Computed values

orthorhombic AgGaSe$_2$ by DFT (PBEsol) => cell volume V (Z = 4) 389.2 Å³, volume per atom 24.32 Å³
LiLaF$_4$ [P-6m2] by DFT (PBEsol) => cell volume V (Z = 1) 72.48 Å³